InMnOSe (P4/nmm); r2SCAN+rVV10; density of states within about 0.2 eV of the Fermi energy 0.565 states/eV per atom; spin polarization near the Fermi level 67.73 %; maximum local spin moment 4.083 μ_B
Ag4Co (Ibam), +1.5% uniaxial strain along [100]; r2SCAN; density of states within about 0.2 eV of the Fermi energy 0.417 states/eV per atom; spin polarization near the Fermi level -36.46 %; maximum local spin moment 1.992 μ_B; energy relative to the unstrained structure 0.432 meV atom⁻¹; stress along the uniaxial loading direction (positive for tension) 0.625 GPa
CeSi$_2$ (No. 141), lattice fixed to that of PuSi$_2$; HSE06; density of states within about 0.2 eV of the Fermi energy 0.871 states/eV per atom
Hf$_3$MnZr$_2$ (No. 65); r2SCAN; density of states within about 0.2 eV of the Fermi energy 0.563 states/eV per atom
Mo$_2$S$_3$Se$_3$V (No. 8); r2SCAN+D3(BJ); density of states within about 0.2 eV of the Fermi energy 0.386 states/eV per atom
Ag$_4$Cu, (0001) surface slab, ~11 Å thick ({111} of the parent cubic lattice); r2SCAN; density of states within about 0.2 eV of the Fermi energy 0.265 states/eV per atom
Zr4AuInN2 (P-6m2); WC; density of states within about 0.2 eV of the Fermi energy 0.532 states/eV per atom
MoSSe (No. 11); SOGGA; density of states within about 0.2 eV of the Fermi energy 0.244 states/eV per atom
AsIr$_2$Pd$_2$Sb (No. 99); r2SCAN; density of states within about 0.2 eV of the Fermi energy 0.142 states/eV per atom
SbSnTi(010) surface (No. 70), slab thickness = 12.1 Å; r2SCAN; density of states within about 0.2 eV of the Fermi energy 0.599 states/eV per atom
Mg6Ag2Pd (P-3m1); PBEsol; density of states within about 0.2 eV of the Fermi energy 0.304 states/eV per atom; Voigt–Reuss–Hill shear modulus 24.16 GPa; Young's modulus (Voigt–Reuss–Hill average) 63.90 GPa; C11 113.8 GPa; C12 52.29 GPa; C13 18.45 GPa
IrCo4Pt (P-3m1), (11-20) surface, 7.8 Å film; HSE06; density of states within about 0.2 eV of the Fermi energy 0.225 states/eV per atom; spin polarization near the Fermi level -2.06 %; maximum local spin moment 2.307 μ_B
Ga$_2$NiRh$_3$ (No. 164); r2SCAN; density of states within about 0.2 eV of the Fermi energy 0.491 states/eV per atom; spin polarization near the Fermi level -61.04 %; maximum local spin moment 1.043 μ_B
GePtSTe (No. 12); r2SCAN; density of states within about 0.2 eV of the Fermi energy 0.579 states/eV per atom
Fe$_5$Sn (No. 164), -1.5% biaxial strain parallel to (0001); v2-sregTM; density of states within about 0.2 eV of the Fermi energy 0.666 states/eV per atom; spin polarization near the Fermi level -27.75 %; maximum local spin moment 2.442 μ_B
RuSi (No. 63); PBEsol; density of states within about 0.2 eV of the Fermi energy 0.798 states/eV per atom; ⟨v$_F$⟩ 4.152 10⁵ m/s; intraband plasma frequency ω$_p$ (isotropic average) 6.086 eV; direction-averaged resistivity scaling figure of merit (ρ$_{0λ}$) 7.774 10⁻¹⁶ Ω m²